Calculated properties

r2SCAN predicts that a self-trapped electron in Ba5Ta4O15 (P-3m1) has a self-trapping energy of 0.23 eV, an energy level below the conduction band minimum of 0.74 eV and a lattice distortion energy of 0.51 eV.
r2SCAN+rVV10 gives a self-trapped hole in AlPS4 (P-42c) (remark: no self-trapped carrier was found) a self-trapping energy of 0.00 eV.
r2SCAN+rVV10 gives an excess electron self-trapped as a small polaron in rubidium terbium scandium telluride (Rb₂TbScTe₄) (P2/m, no. 10) (remark: no self-trapped carrier was found) a self-trapping energy of 0.00 eV.
r2SCAN predicts that an excess electron self-trapped as a small polaron in double perovskite SmSr₂SbO₆ has a self-trapping energy of 0.70 eV, an energy level below the conduction band minimum of 2.14 eV, a lattice distortion energy of 1.44 eV and a migration barrier of 0.51 eV.
r2SCAN predicts that a small hole polaron in AgC₃O₅N₅ (P2₁/c, no. 14) has a self-trapping energy of 0.43 eV, an energy level above the valence band maximum of 1.01 eV, a lattice distortion energy of 0.58 eV and a migration barrier of 0.17 eV.
r2SCAN predicts that an excess electron self-trapped as a small polaron in barium molybdenum oxide (BaMo₃O₁₀) (P2₁/c, no. 14) has a self-trapping energy of 0.38 eV, an energy level below the conduction band minimum of 0.94 eV, a lattice distortion energy of 0.56 eV and a migration barrier of 0.04 eV.
r2SCAN gives a small hole polaron in Zn₂GeSiN₄ (I-4, no. 82) (remark: no self-trapped carrier was found) a self-trapping energy of 0.00 eV.
r2SCAN gives a small hole polaron in witherite (BaCO₃) a self-trapping energy of 0.82 eV, an energy level above the valence band maximum of 1.88 eV, a lattice distortion energy of 1.06 eV and a migration barrier of 0.24 eV.
r2SCAN predicts that a small hole polaron in ZnAg₂GeSe₄ (I-4, no. 82) (remark: no self-trapped carrier was found) has a self-trapping energy of 0.00 eV.
r2SCAN gives a small hole polaron in CsK₂HoP₂O₈ (P-3m1, no. 164) a self-trapping energy of 1.04 eV, an energy level above the valence band maximum of 2.48 eV, a lattice distortion energy of 1.44 eV and a migration barrier of 0.30 eV.
r2SCAN predicts that a small hole polaron in Au₂Se₄O₁₁ (C2/c, no. 15) has a self-trapping energy of 0.32 eV, an energy level above the valence band maximum of 1.04 eV, a lattice distortion energy of 0.72 eV and a migration barrier of 0.07 eV.
r2SCAN gives a self-trapped hole in BaSi(PO4)2 (C2/m) a self-trapping energy of 0.62 eV, an energy level above the valence band maximum of 2.31 eV, a lattice distortion energy of 1.69 eV and a migration barrier of 0.12 eV.